crystal	space group	system	theory	remark	result	experimental value
Au₄Zr	I4/m, No. 87	-	HSEsol+SOC	-	average volume per atom 17.3 Å³ per atom	-
Ga₃Ir₄TiY₂	P4̄m2, No. 115	-	DFT-r2SCAN	-	maximum ρλ over the transport axes 36.8 ×10⁻¹⁶ Ω m²	-
BaGa₂O₄	Cmc2₁, No. 36	-	GW (G0W0@r²SCAN)	-	calculated direct band gap 5.80 eV; Z(VBM) 0.78; quasi-particle pole strength at the conduction band bottom 0.85; calculated band gap including spin-orbit coupling 5.76 eV; calculated min. direct gap (incl. SOC) 5.79 eV	-
BaK₂O₇Pu₂	I4/mmm, No. 139	-	r²SCAN+U	-	Vzz(K) -1.24 ×10²¹ V/m²; potassium electric field gradient (EFG) asymmetry parameter 0.05; K quadrupolar coupling constant CQ (absolute value) 1.81 MHz; maximum potassium nuclear quadrupole resonance (NQR) frequency 0.907 MHz; Vzz(Ba) -1.46 ×10²¹ V/m²; barium electric field gradient (EFG) asymmetry parameter 0.13	-
AuB₂Zr₂	Cmmm, No. 65	-	DFT-r2SCAN	-	σ_abs/V for a small spherical nanoparticle in water at λ = 400–700 nm 16 μm²/μm³; σ_abs/V for a small spherical nanoparticle in water at λ = 700–1350 nm 7.7 μm²/μm³	-
Y2ZnGe2	P4/mbm	-	DFT-r2SCAN	-	calculated band-gap energy 0.00 eV	-
Na₄O₇P₂	P2₁2₁2₁, No. 19	-	DFT-r2SCAN	-	stiffness coefficient c44 27.7 GPa; stiffness coefficient c55 15.0 GPa; stiffness coefficient c66 26.2 GPa	-
B₂F₂O₃Sr	P31m, No. 157	-	DFT (LDA)	-	CBM effective mass 0.50 mₑ	-
AgPRuSr	P4/nmm, No. 129	-	DFT-r2SCAN	metallic, and in good metals electrons carry most of the heat	ratio of bulk modulus to shear modulus 2.39; longitudinal elastic wave velocity (vl) 4.07 km s⁻¹; sound velocity vT (shear mode) 2.11 km s⁻¹; average speed of sound 2.36 km s⁻¹; Debye temperature TD 251 K; minimum lattice contribution to the thermal conductivity 0.59 W m⁻¹ K⁻¹	-
Br₃ClPu₂	C2/m, No. 12	-	DFT-HSE06	-	calculated band-gap energy 1.12 eV	-
Mo₄NbTa	Cmm2, No. 35	-	DFT-r2SCAN	without LO-TO splitting	highest optical phonon frequency at Γ 255 cm-1	-
CdF₆Rh	R3̄, No. 148	-	DFT-r2SCAN	without LO-TO splitting	highest optical phonon frequency at Γ 605 cm-1	-
C₉H₁₀Br₂O	P1̄, No. 2	-	r²SCAN+rVV10	-	ratio of bulk modulus to shear modulus 2.35; longitudinal elastic wave velocity (vl) 3.18 km s⁻¹; sound velocity vT (shear mode) 1.66 km s⁻¹; average speed of sound 1.85 km s⁻¹; Debye temperature TD 250 K; minimum lattice contribution to the thermal conductivity 0.74 W m⁻¹ K⁻¹	-
half-Heusler ScNiBi	F-43m	Sc vacancy, in the growth that favours it most	r²SCAN with HSE06 band edges	-	E_form (EF at midgap) 0.75 eV	-
In₂SSe₂	C2/m, No. 12	-	r²SCAN+rVV10	-	stiffness coefficient c46 0.6 GPa	-
Ru(0001) deposited on t-ZrO₂(101)	-	-	r²SCAN+rVV10	this method failed a lab check: work of separation	separation work 1.65 J m-2	-
CsGeON	Pca21	-	DFT-r2SCAN	-	E(VB) − E(VB−1) 0.05 eV	-
Cs2CaPu3O12	P-1	-	DFT-r2SCAN	-	total spin magnetization with SOC 1.87 μB per formula unit	-
ScCo	Pm-3m	-	DFT-r2SCAN	without LO-TO splitting	highest optical phonon frequency at Γ 229 cm-1	-
BaCF₂MnO₃	P6₃/m, No. 176	-	DFT-HSE06	-	calculated band-gap energy 5.70 eV	-
RbS₂Y	P6₃/mmc, No. 194	-	PET-OMat-S (machine-learned potential)	without LO-TO splitting	highest optical phonon frequency at Γ 300 cm-1	-
Eu2UF8	I4/mmm	-	r²SCAN+U	-	visible light transmittance of a 10 nm film 98 %; width of the hyperbolic frequency range 0.00 eV; mean interband ε″ (800–2500 nm) 0.04	-
SnTe	Pnma, No. 62	-	the RPA on formation and cohesion (on r²SCAN's orbitals)	from white Sn	ACFDT-RPA formation energy -0.312 eV per atom	SnTe (Fm-3m): formation enthalpy -60.7 kJ/mol (298 K)
Al₂Br₈Cu	C2/m, No. 12	-	r²SCAN+rVV10	-	electron effective mass me* along the b direction 25 mₑ	-